Computed values

Compound & Space group & System & Theory & Remark & Result & observed \\
\hline
VCeNa2O4 & P2/m & - & r2SCAN+U shifted to the HSE06 gap & - & calculated onset above band gap 0.07 eV; onset of direct absorption at 10 per μm 1.99 eV; efficiency of an ideal solar cell 0.5 μm thick by direct absorption 21.7 % & - \\
ordered Ba1.5Sr0.5Si & Pmc2_1 & p-type transport & HSE06+SOC & - & Seebeck coefficient at 900 K (doping 1e+19 per cm³) 345 μV/K; Seebeck coefficient at 900 K (doping 1e+20 per cm³) 308 μV/K; Seebeck coefficient at 900 K (doping 1e+21 per cm³) 151 μV/K & - \\
PrBr3 & P6_3/m & - & r2SCAN+rVV10 & - & electron density of states mass 1.2 m_e; effective density of conduction states at 300 K 3.3e+19 per cm³; distance to the next conduction band 0.17 eV; hole mass 2.4 m_e; hole density of states mass 5.9 m_e; effective density of valence states at 300 K 3.6e+20 per cm³ & - \\
CuMgBa6 & I4/mmm & - & r²SCAN & - & formation energy 0.1 eV/atom & - \\
orthorhombic CaCl2 & Pnnm & - & HSE & - & calculated least direct gap 7.03 eV & band gap = 10.5 eV (single crystal, XPS and quantum yield) \\
InPdSr & C2/m & - & r²SCAN & - & field gradient Vzz (Sr) -4.10 ×10²¹ V/m²; field gradient's asymmetry (Sr) 0.01; quadrupole coupling size (Sr) 30.2 MHz; highest NQR line (Sr) 5.04 MHz; field gradient Vzz (Pd) 11.5 ×10²¹ V/m²; field gradient's asymmetry (Pd) 0.14 & - \\
Al2Zr6S & P2_1/c & - & r²SCAN & - & plasma frequency 1.69 eV; rms Fermi velocity 1.66 ×10⁵ m/s; resistivity times mean free path 31.3 ×10⁻¹⁶ Ω m²; lowest plasma frequency 1.35 eV; highest plasma frequency 1.98 eV; resistivity times mean free path along best axis 23.5 ×10⁻¹⁶ Ω m² & - \\
Lu2Si2O7 & C2/m & - & HSE & without LO-TO splitting & highest zone-center phonon 1107 cm-1 & - \\
NiPt(CN)6 & Fm-3m & - & r²SCAN & - & largest atomic moment 1.69 μB; magnetisation 0.00 T; lead of parallel spins over the best other order -2 meV per magnetic atom & - \\
MgTm2Se4 & Fd-3m & at 300 K & r2SCAN+rVV10 & - & cubic forces at classical thermal displacements percent of harmonic 20; four phonon percent of heat carrying phonons scattering 10; tunnelling percent of conductivity 4 & - \\
Li2GeO3 & Cmc2_1 & - & HSE & - & lattice thermal conductivity along a at 300 K by the Boltzmann equation in HSE06 7.86 W/(m K); lattice thermal conductivity along b at 300 K by the Boltzmann equation in HSE06 9.91 W/(m K); lattice thermal conductivity along c at 300 K by the Boltzmann equation in HSE06 14.12 W/(m K); free path beyond which half of the heat is carried at 300 K by the Boltzmann equation in HSE06 47.5 nm; mean lattice thermal conductivity with one isotope of each element at 300 K by the Boltzmann equation in HSE06 10.85 W/(m K); share of the heat-carrying phonons' scattering that is by four-phonon collisions at 300 K by the Boltzmann equation in HSE06 7.4 % & - \\
cubic zinc gallate (111)/hexagonal zinc oxide (11-20) & - & - & r2SCAN+rVV10 with HSE06 band edges & - & valence offset (film less substrate) -0.258 eV; conduction offset (film less substrate) 1.64 eV & - \\